Simulation summary

crystal, symmetry, system, expt., method, remark, result
Cs4Pd(PO4)2, No. 2, -, -, DFT (r2SCAN), -, formation energy per atom -2.18 eV atom⁻¹
I41md NbAs(101) on F-43m CdTe(110), -, -, -, r²SCAN+rVV10, -, shortest interatomic distance across the interface 2.69 angstrom; interface dipole 0.410 eV
Ca4N2Se, No. 63, -, -, PET-OMat-S (machine-learned potential), -, arithmetic mean of the Voigt and Reuss shear moduli 37.44 GPa; Young's modulus (Voigt–Reuss–Hill average) 93.60 GPa; Poisson's ratio νH in the Hill approximation 0.250; longitudinal wave velocity of the polycrystalline aggregate 5.964 km/s; transverse elastic wave velocity in the polycrystal 3.443 km/s; Debye temperature from elastic wave velocities 418.7 K
BaGa2Ge2O8, P21/c, Ba vacancy, -, r²SCAN with HSE06 band edges, -, full width at half maximum of the emission band at 300 K for electron capture at charge -1 0.71 eV
Sc2Fe3Co, No. 194, -, -, DFT (r2SCAN), -, real part of the dielectric constant at a wavelength of 633 nm -5.1; Im(ε) at 633 nm 19
NaTl2V3F12, No. 166, -, -, r²SCAN + spin-orbit coupling, -, orbital moment per V atom (M ∥ c) -0.044 Bohr magnetons; V orbital moment for magnetization along the a axis -0.027 Bohr magnetons
Fe7Co, No. 166, "V_Fe^{0} center (site 4 of 4), 32-site supercell, μ_Co at the Co-rich limit", -, PET-OMat-S (machine-learned potential), -, formation energy E_f 2.25 eV
"R-3m RbLuSe2(11-20) on P63/mmc MoTe2(0001), fit 2", -, -, -, r²SCAN+rVV10 with HSE06 band edges, -, hole barrier from the film into the substrate -0.00484 eV; electron barrier from the substrate into the film 1.44 eV
LiAlS2, I-42d, -, -, PET-OMat-S+D3(BJ) (machine-learned potential), -, atomic volume 19.1 Å3/atom
Cs2ZnGe3Se8, No. 19, structure from r2SCAN with the rVV10 vdW correction, band gap 2.31 eV (orthorhombic), LAK, -, computed energy band gap 1.98 eV
In2Ga3Al3As8, No. 156, -, -, GW (G0W0@HSE06), -, computed energy band gap 1.52 eV
Hf2VIrO8, No. 35, -, -, DFT-PBEsol, -, lowest Γ-point phonon frequency excluding acoustic modes (imaginary reported as negative) 72.54 cm^-1
Sc5PtCu2, No. 140, -, -, DFT (r2SCAN), -, "abs. cross section per particle volume (small sphere in water, 400–700 nm) 23 μm²/μm³; abs. cross section per particle volume (small sphere in water, 700–1350 nm) 5.9 μm²/μm³"
C14H8O3, No. 15, -, -, r²SCAN+rVV10, -, average atomic basin volume of carbon from Bader analysis 9.1 Å^3; average atomic basin volume of hydrogen from Bader analysis 6.4 Å^3; average atomic basin volume of oxygen from Bader analysis 16.6 Å^3
Rb2Ni3InF12, No. 166, -, -, r²SCAN+U, -, Ni–F nearest-neighbor distance 1.91 angstrom; In–F nearest-neighbor distance 2.08 angstrom; Rb–F nearest-neighbor distance 3.11 angstrom
Na2NiV2O4F6·2H2O, No. 14, -, -, r²SCAN+U, without LO-TO splitting, ω_max(Γ) 3631 cm^-1
junction between YScO3 and Ba0.5Sr0.5Sn0.25Ti0.75O3 grown on Ba0.5Sr0.5Sn0.25Ti0.75O3(001), -, -, -, a dielectric-dependent hybrid + spin-orbit coupling, -, hole barrier from the first layer into the second layer -0.055 eV; computed Eg(first layer) 6.559 eV; computed Eg(second layer) 3.589 eV
DyHfB4, No. 191, -, -, DFT (r2SCAN), 4f levels left out, computed energy band gap 0.00 eV
PtPdIn, C2/m, -, -, DFT (r2SCAN), -, atomic volume 16.6 Å3/atom
bilayer MnBi2Se4, -, -, -, r²SCAN+rVV10, this method failed a lab check: work of separation, work of separation 0.294 J/m2
sodium bismuth tetrafluoride (NaBiF4), No. 123, -, -, DFT-PBEsol, doubtful, lowest Γ-point phonon frequency excluding acoustic modes (imaginary reported as negative) 103.7 cm^-1
Nb2IrSi2, No. 127, -, -, DFT (r2SCAN), -, average interband ε₂ between 800 and 2500 nm 27
MoPt9Cu2, No. 123, -, -, DFT (r2SCAN), -, unscreened plasma energy of the conduction electrons 4.22 eV; smallest eigenvalue of the unscreened plasma frequency tensor 3.23 eV; localized surface plasmon resonance quality factor −ε1/ε2 at 633 nm 0.60; opaque-surface solar absorptance α_sol 28 %; light transmittance τv of a 10 nm layer 14 %; width of the hyperbolic region 0.00 eV
PdSiTe3, C2/m, -, -, r²SCAN+rVV10, -, K/G 1.79; longitudinal sound velocity 2.64 km/s; transverse sound velocity 1.50 km/s; average elastic wave velocity vm 1.66 km/s; Debye temperature θD 160 K; minimal lattice thermal conductivity (k_min) 0.33 W/(m·K)